Simulation summary

According to GGA-PBEsol, La3CSb (Pm-3m) has a cell volume (5 atoms) of 133.8 Å³.
At the r²SCAN level, the Y-Ir compound Y3Ir2 (No. 127) shows a cell volume of 228.2 Å³ and a number of formula units Z of 2.
At the GGA-PBE level, LaNi2B2C (I4/mmm) shows a cell volume of 142.0 Å³, a number of atoms in the cell of 12 and a volume per atom of 11.84 Å³.
According to GGA-PBEsol, the Ag-Cu-In compound Ag2CuIn (No. 25) has a cell volume of 131.7 Å³ and a number of formula units Z of 2.
According to GGA-PBEsol, the Ag-Cu compound Ag7Cu (No. 225) has a cell volume (Z = 4) of 514.1 Å³ and a volume per atom of 16.07 Å³.
At the r2SCAN+rVV10 level, Hf2Al (P-62m) shows a cell volume (Z = 2) of 120.2 Å³ and a volume per atom of 20.03 Å³.
According to AM05, Ag2BrCl (No. 65) has a cell volume (16 atoms) of 466.6 Å³ and a volume per atom of 29.16 Å³.
At the r2SCAN+rVV10+SOC level, the Ti-Nb-Al compound Ti6NbAl5 (No. 65) shows a cell volume (Z = 2) of 388.6 Å³.
At the r²SCAN level, strontianite (SrCO3) (No. 62) shows a cell volume (Z = 4) of 258.2 Å³.
At the r2SCAN+D3(BJ) level, BAs (No. 166) shows a cell volume (hexagonal axes) of 164.4 Å³ and a number of atoms in the cell of 12.
According to rSCAN, HfSi3O8 (No. 12) has a cell volume (24 atoms) of 211.6 Å³.
At the r²SCAN level, Cd4MgZnSe5Te (No. 8) shows a cell volume (24 atoms) of 682.3 Å³.